CsBiF6 (caesium hexafluorobismuthate) in #148 was studied in PET-OMAD-S (machine-learned potential), where its volume of the conventional unit cell (hexagonal axes) equals 469.0 Å³ and its number of formula units Z equals 3. As1 Ba3 H3 Mg3 Sb2 in #146 was studied in TM, where its volume of the conventional unit cell (hexagonal axes) equals 853.1 Å³, its number of atoms in the cell equals 36 and its volume per atom equals 23.70 Å³. HfTe3 in P21/m was studied in rev-vdW-DF2, where its volume of the conventional unit cell (8 atoms) equals 230.2 Å³. Within DFT (r2SCAN), In1 Na1 Nb1 Rh1 in #216 is found to have a volume of the conventional unit cell (16 atoms) of 272.7 Å³. Within DFT (r2SCAN), C1 Se1 Ta2 in #164 is found to have a volume of the conventional unit cell (Z = 2) of 130.1 Å³. Within DFT-PBE, LaYAl2O6 in R32 is found to have a volume of the conventional unit cell (hexagonal axes) of 325.5 Å³, a number of atoms in the cell of 30 and a volume per atom of 10.85 Å³. Within MS1, Fr1 Na2 O4 Ta1 in #121 is found to have a volume of the conventional unit cell (Z = 2) of 300.6 Å³ and a volume per atom of 18.79 Å³. Within DFT-PBEsol, N2 Nb1 Ti1 in #187 is found to have a volume of the conventional unit cell (Z = 1) of 39.54 Å³.